| compound | space group | case | theory | result |
|---|---|---|---|---|
| RbSm2CuSe4 | Cmcm | - | r2SCAN+rVV10 | electron effective mass along a 0.28 m_0; electron mass parallel to the b-axis 0.95 m_0; electron effective mass along c 2.1 m_0 |
| Bi2Ge3Te6 | No. 166 | - | r2SCAN+rVV10 | per-atom electron population of the occupied Te(5s) states 1.8; mean energy of the filled tellurium 5s states measured from the valence band edge -11.10 eV; per-atom electron population of the occupied Te(5p) states 4.2; mean energy of the filled tellurium 5p states measured from the valence band edge -2.63 eV |
| C16H18FNO2 | No. 5 | - | r2SCAN+rVV10 | electron mass parallel to the b-axis 12 m_0; electron effective mass at 10° from [10−1] 15 m_0; electron effective mass at 23° from [101] 26 m_0 |
| BaGe2P2 | No. 105 | temperature: 600 K | DFT (r2SCAN) | lattice thermal conductivity (κl) along [100] 1.1 W m⁻¹ K⁻¹; lattice thermal conductivity along [010] 1.1 W m⁻¹ K⁻¹; lattice thermal conductivity along the c axis 1.1 W m⁻¹ K⁻¹ |
| triclinic HfZrO4 (110) [baddeleyite (110)] covered by grossite CaAl4O7 (110) | - | - | r2SCAN+rVV10 | work of interfacial separation 2.54 J m⁻²; minimum distance across the interface d_min 1.72 Å; dipole-induced potential shift at the interface -0.330 eV |
| Ca2PdIn8 | P4/mmm | - | DFT (r2SCAN) | width of the photon-energy range with hyperbolic dispersion 0.00 eV; mean interband ε″ (800–2500 nm) 61 |
| AgNiRuF6 | No. 163 | - | r2SCAN+U | rms displacement of F along c at 298 K 0.154 Å; root-mean-square displacement of fluorine perpendicular to the c axis at 298 K 0.130 Å |
| HfNiSi | No. 62 | (013) surface, non-spin-polarized | DFT (r2SCAN) | WF 4.23 eV |